compound; space group; case; method; remark; result
orthorhombic CaYCuSe3; Cmcm, #63; mobile holes (h⁺); HSE06+SOC; -; max. power factor/τ (Seebeck magnitude ≥ 100 μV/K, T = 300 K) 4.4 ×10¹⁰ W/(m K² s)
tetragonal Sc3AuGa2; P4/mmm, #123; -; DFT-r2SCAN; -; average volume per atom 19.0 A^3/atom
MgV4O8; Cm; -; r²SCAN+U; -; μ_0M_s 0.47 T
monoclinic Hf2TaS4Se2; Cm, #8; -; rev-vdW-DF2; -; "ρ 6.971 g/cm^3; average nearest-neighbor distance 2.530 Å; unit cell dimension a 18.49 Å; length of lattice vector b 3.550 Å; unit-cell edge length c 5.980 Å; lattice angle β of the conventional cell 90.04 °"
tetragonal BaCuAlAs2; I-4m2, #119; -; DFT-r2SCAN; -; average volume per atom 22.1 A^3/atom
tetragonal CsKRb2Ag4Te4; I4mm, #107; -; DFT-HSE06; -; computed band-gap energy 1.64 eV
58.7Ta2O5-28.6SiO2-12.7GeO2 glass (mol%); -; -; r²SCAN+rVV10; "a learned potential made the glass; this method failed its lab check; its conductivities tend to be low"; "diffuson thermal conductivity (Allen-Feldman) at 300 K 0.616 W m-1 K-1; 300 K thermal diffusivity 0.302 mm²/s"
AgMg(110) on Al-ended LiAlO2(101) (γ-LiAlO2 structure); -; -; r²SCAN+rVV10; this method failed a lab check: a work of adhesion's change between two substrates; "separation work 1.75 J m-2; Wad (capped at 2γ_metal) 1.75 J m-2; contact angle 53 °"
hexagonal Sc3RuAl3Si2; P-62m, #189; 99Ru Mössbauer effect; DFT-r2SCAN; -; "Ru isomer shift relative to Ru metal -0.17 mm/s; signed quadrupole coupling constant (QCC) of Ru 0.13 mm/s; electric field gradient (EFG) Vzz at ruthenium nuclei 1.65 ×10²¹ V/m²; EFG asymmetry parameter η at the Ru site 0.00"
cubic La3In2Ga3O12; Ia-3d, #230; -; r²SCANh; -; computed band-gap energy 4.38 eV
monoclinic Na3Nd2YTe6; C2/m, #12; -; r²SCAN+rVV10; -; "distance between the nearest yttrium and tellurium atoms 3.10 Å; distance between the nearest neodymium and tellurium atoms 3.16 Å; distance between the nearest sodium and tellurium atoms 3.20 Å"
SeOCl2; P21/c; -; r²SCAN+rVV10; -; "electric field gradient (EFG) Vzz at selenium nuclei -33.7 ×10²¹ V/m²; EFG asymmetry parameter η at the Se site 0.20; electric field gradient (EFG) Vzz at oxygen nuclei 12.8 ×10²¹ V/m²; EFG asymmetry parameter η at the O site 0.20; size of the O NMR quadrupolar coupling CQ 7.92 MHz; O NQR frequency ν_NQR (highest line) 2.36 MHz"
monoclinic CdAl4Sb4Te; Cm, #8; no spin; DFT-r2SCAN; -; computed smallest valence-to-conduction band separation at the same k-point 0.70 eV
Pnma YScO3(100) grown on Cmc21 HfGeTe4(010); -; -; r²SCAN+rVV10; -; "ideal work of separation (W_sep) 0.40 J m-2; minimum atom–atom distance between film and substrate 2.54 Å; interface dipole -0.31 eV"
Mg6GaBi; Amm2; -; DFT-r2SCAN; -; resistivity–mean free path product along the worst axis 17.6 ×10⁻¹⁶ Ω m²
orthorhombic Ta2Al3Co3; C222, #21; -; optB86b-vdW; -; net magnetization 0.16 μB per atom